Zn2Te3O8 (C2/c), (201)-oriented surface, outermost layer Te, subsurface O, O, 2 O and Zn, from the bulk band edges by hybrid DFT (HSE06) => E_vac − E_VBM 6.9 eV
Pt2SnO6 (P-31m), (0001) surface by r2SCAN+rVV10 => E_vac − E_VBM 7.6 eV
In3Se2S2 (C2/m), (010)-oriented surface, 7.7 Å slab by DFT-PBEsol => E_vac − E_VBM 5.7 eV
LaSi2P6 (Cmc21), (130) surface, ending in P (out of LaSiP2) over P, 3 P, LaSiP (out of LaSiP2) and LaSiP, from the bulk band edges by hybrid DFT (HSE06) => E_vac − E_VBM 5.3 eV
TiV2O4 (Fd-3m), (311) surface, ending in half a plane of V over 4 O, from the bulk band edges by hybrid DFT (HSE06) => E_vac − E_VBM 4.2 eV
BiSbSeTe2 (Cm), sheet, 1 layer thick by DFT (LDA) (remark: doubtful) => E_vac − E_VBM 5.8 eV
FeIn(BO3)2 (R-3), (01-12)-oriented surface, outermost layer half a plane of O, subsurface half a plane of B2O2, half a plane of O and FeIn, from the bulk band edges by r2SCAN+U => E_vac − E_VBM 7.9 eV
SnN2Se2 (C2/m), (001)-oriented surface, outermost layer Se, subsurface Sn, from the bulk band edges by r2SCAN+rVV10 => E_vac − E_VBM 6.3 eV
graţianite (Bi2MnS4), (001)-oriented surface, outermost layer S, subsurface Bi, from the bulk band edges by hybrid DFT (HSE06) => E_vac − E_VBM 5.3 eV
Ca2SiO3(OH)2 (Pbca), (010)-oriented surface, outermost layer CaO2, subsurface CaO, from the bulk band edges by hybrid DFT (HSE06) => E_vac − E_VBM 7.0 eV
Zn2P2Se6 (R-3), (10-14)-oriented surface, outermost layer Se (out of ZnSe2), subsurface ZnSe (out of ZnSe2) and P, from the bulk band edges by hybrid DFT (HSE06) => E_vac − E_VBM 6.2 eV
marcasite-type FeP2 (Pnnm), (010) surface, ending in P over Fe, from the bulk band edges by DFT (r2SCAN) => E_vac − E_VBM 5.9 eV
Na3GaS3 (P2_1/c), (10-2)-oriented surface, outermost layer Na, subsurface Na, from the bulk band edges by hybrid DFT (HSE06) => E_vac − E_VBM 5.2 eV
Sr2CaO3 (P-3m1), (10-11) surface, ending in half a plane of Sr over O and Ca, from the bulk band edges by hybrid DFT (HSE06) => E_vac − E_VBM 4.1 eV
1T-HfS2 (P-3m1), (0001)-oriented surface, outermost layer S, subsurface Hf, from the bulk band edges by r2SCAN+rVV10 => E_vac − E_VBM 6.5 eV
La3YO6 (R-3), (21-34)-oriented surface by DFT (r2SCAN) => E_vac − E_VBM 4.3 eV